r²SCAN+D3(BJ) gives Pt₂Zr₂Se₇Te (P3m1, trigonal) (+0.5% [11̄00] uniaxial strain) a lattice parameter along the a axis of 3.803 angstrom, a c-axis lattice parameter of 23.06 angstrom, a ρ of 7.228 g/cm³, an avg. NN distance rNN of 2.621 angstrom, a min. Zr–1NN distance of 2.688 angstrom and a largest Zr–ligand distance in the first coordination shell of 2.702 angstrom. HSE06 gives stannite-type ZnCu₂GeS₄ a calculated band-gap energy of 1.64 eV. Experiment gives ZnCu2GeS4 (I-42m) a band gap of 2.25 eV (stannite, 300 K, direct). r²SCAN shifted to the HSE06 gap gives TiHfMg₂N₄ (P2/m, monoclinic) a refractive index at 589 nm normal to the ab plane of 2.84, a RI at 589 nm (along a) of 3.29 and a refractive index n along [010] at λ = 589 nm of 3.29. r²SCAN gives SnSrSiO₅ (C2/c, monoclinic) (at a temperature of 600 K) a lattice thermal conductivity along the a axis of 1.6 W/(m·K), a κL,b of 1.6 W/(m·K) and a lattice part of the thermal conductivity along c of 1.5 W/(m·K). r²SCAN+U gives V₂Fe₄CaO₁₂ (P6₃/mmc, hexagonal) an E_form of -2.10 eV per atom. HSE06+SOC gives Al0.8125Ga0.1875As0.5Sb0.5/In0.6875Al0.3125As on InP(001) a CBO (In₀.₆₈₇₅Al₀.₃₁₂₅As relative to Al₀.₈₁₂₅Ga₀.₁₈₇₅As₀.₅Sb₀.₅) of -0.719 eV, a VBO (Al₀.₈₁₂₅Ga₀.₁₈₇₅As₀.₅Sb₀.₅ relative to In₀.₆₈₇₅Al₀.₃₁₂₅As) of 0.157 eV, a calculated bandgap of Al₀.₈₁₂₅Ga₀.₁₈₇₅As₀.₅Sb₀.₅ of 1.565 eV and a calculated bandgap of In₀.₆₈₇₅Al₀.₃₁₂₅As of 1.003 eV. TM predicts that TiSe₂ (Pnma, orthorhombic) has a density of states within about 0.4 eV of the Fermi energy of 0.280 states/eV per atom. r²SCAN predicts that the (110) Ir₇Sc₄Si₆ surface (Im3̄m, cubic) (terminated by Sc₂IrSi₂ over 2 Ir) has a vacuum work function of 3.66 eV. r²SCAN gives ZnAg₂Ba₃ (Pnma, orthorhombic) an atomic volume of 36.8 Å³ per atom. HSE06 gives TaZr₄Ge₃ (I4/mcm, tetragonal) a density of states within about 0.4 eV of the Fermi energy of 0.457 states/eV per atom. r²SCAN predicts that TiCe₂Ca₃P₆ (C2/m, monoclinic) has an average QTAIM charge of Ca of 1.44 e, an average QTAIM charge of Ce of 1.70 e, an average QTAIM charge of Ti of 1.68 e and an average QTAIM charge of P of -1.56 e. r²SCAN+rVV10 predicts that CeFrSe₂ (R3̄m, rhombohedral) has an average Bader volume of Fr of 42.6 Å3, an average Bader volume of Ce of 21.8 Å3 and an average Bader volume of Se of 39.4 Å3. r²SCAN with HSE06 band edges gives a TiRu contact on β-Ga₂O₃(001) (remark: this method failed its lab check) an Ec − EF at the interface of 0.12 eV and an EF − Ev at the interface of 4.07 eV. r²SCAN+U predicts that colquiriite-type CrCaLiF₆ has a Li phonon band center of 361 cm^-1, a Ca phonon band center of 224 cm^-1, a Cr phonon band center of 345 cm^-1 and a F phonon band center of 300 cm^-1. r²SCAN predicts that Ca2Pd3As2 (C2/m) has an elastic constant C46 of -3.4 GPa. r²SCAN gives InTi₄C₂Te (P6̄m2, hexagonal) (remark: metallic, and in good metals electrons carry most of the heat) a K/G of 1.39, a longitudinal speed of sound of 6.57 km/s, a shear wave velocity of 3.98 km/s, a mean sound velocity vm of 4.39 km/s, a Debye temperature (ΘD) of 529 K and a lower limit of lattice thermal conductivity of 1.3 W/(m·K). r²SCAN+U gives AuCoO₂ (P6₃/mmc, hexagonal) (at a temperature of 600 K) a lattice thermal conductivity along the a axis within a single 100 nm grain of 27 W/(m·K), a b-axis κph within one 100 nm crystallite of 27 W/(m·K) and a single-grain lattice thermal conductivity κl (c axis, 100 nm grain) of 9.3 W/(m·K). r²SCAN+rVV10 with HSE06 band edges predicts that the Ta₃N₅(001)/Si₂N₂O(110) heterojunction has a VBO (Ta₃N₅ relative to Si₂N₂O) of 1.13 eV and a CBO (Ta₃N₅ relative to Si₂N₂O) of -3.28 eV. r²SCAN predicts that GaPrTeO₆ (P3̄1c, trigonal) has an electron DOS effective mass of 0.49 m_e, a NC (300 K) of 8.5e+18 cm^-3, a gap to the next-higher conduction band of 0.76 eV, a hole eff. mass of 5.4 m_e, a hole DOS effective mass of 14 m_e and an effective density of states for holes at room temperature of 1.3e+21 cm^-3. r²SCAN+rVV10 predicts that TiSb₃S₈ (R3̄m, rhombohedral) has a density of states at the Fermi level of 0.26 per eV per atom. r²SCAN+rVV10 predicts that AgErP₂Se₆ (P3̄1c, trigonal) has a number of electrons in occupied 4d states per Ag atom of 9.9, a silver 4d band centre (filled states only, valence band top at zero) of -3.03 eV, a number of electrons in occupied 5d states per Er atom of 1.8, a number of electrons in occupied 3p states per P atom of 3.0, a number of electrons in occupied 4p states per Se atom of 4.5 and a selenium 4p band centre (filled states only, valence band top at zero) of -2.55 eV. PBEsol gives ZrTi₄ (I4/m, tetragonal) a K0 of 109 GPa. r²SCAN gives RhCoTi₂As₂ (Pm, monoclinic) an energy offset between the first and second valence bands of 0.00 eV. r²SCAN predicts that Ni₂CoMo (I4̄m2, tetragonal) has a PDOS(EF) of molybdenum 4d orbitals per eV per atom of Mo of 0.84, a PDOS(EF) of cobalt 3d orbitals per eV per atom of Co of 0.51 and a PDOS(EF) of nickel 3d orbitals per eV per atom of Ni of 0.50.